DFT results

Calculations on Ba$_{8}$Sr$_{6}$Ni [R$\bar{3}$] with r2SCAN yield a modulus of rigidity of 5.2 GPa, a Young's modulus of 13.3 GPa, a Poisson's ratio of 0.29, a crystal density of 3.16 g cm⁻³, a bulk modulus under hydrostatic loading of 10.4 GPa and an A^U of 5.2.
Calculations on Y2FeCoAl4 [Amm2] with r2SCAN yield a modulus of rigidity of 49.2 GPa, a Young's modulus of 125 GPa, a Poisson's ratio of 0.27, a crystal density of 4.60 g cm⁻³, a bulk modulus under hydrostatic loading of 87.5 GPa and an A^U of 0.69.
With r2SCAN, we obtain for Ba2PtAu3 [Pmm2] a modulus of rigidity of 17.9 GPa, a Young's modulus of 48.7 GPa, a Poisson's ratio of 0.36, a crystal density of 10.6 g cm⁻³, a bulk modulus under hydrostatic loading of 52.3 GPa and an A^U of 0.80.
With r2SCAN, we obtain for HfTa$_{6}$Mo$_{5}$ [Immm] a modulus of rigidity of 71 GPa and a Young's modulus of 192 GPa.
Calculations on Cs$_{3}$Au$_{3}$As$_{2}$ [R$\bar{3}$m] with r2SCAN yield a modulus of rigidity of 7 GPa and a Young's modulus of 18 GPa.
In experiments on Ca3Cr2Si3O12 (Ia-3d), the shear modulus is 92 GPa (uvarovite, garnet, single crystal, 298 K), the density is 3.848 g/cm³ (garnet, 299 K, X-ray diffraction) and the bulk modulus is 162 GPa (uvarovite, powder, isothermal, static compression). Calculations on uvarovite (Ca$_{3}$Cr$_{2}$Si$_{3}$O$_{12}$) with r2SCAN+U yield a modulus of rigidity of 95.5 GPa, a Young's modulus of 239 GPa, a Poisson's ratio of 0.25, a crystal density of 3.84 g cm⁻³, a bulk modulus under hydrostatic loading of 161 GPa and an A^U of 0.09.
With r2SCAN, we obtain for FeRh$_{5}$Ga$_{2}$ [I4/mmm] a modulus of rigidity of 96.9 GPa, a Young's modulus of 254 GPa, a Poisson's ratio of 0.31, a crystal density of 10.8 g cm⁻³, a bulk modulus under hydrostatic loading of 225 GPa and an A^U of 0.90.
With r2SCAN, we obtain for LuNiBC [P4/nmm] a modulus of rigidity of 106 GPa, a Young's modulus of 264 GPa, a Poisson's ratio of 0.25, a crystal density of 9.38 g cm⁻³, a bulk modulus under hydrostatic loading of 178 GPa and an A^U of 0.21.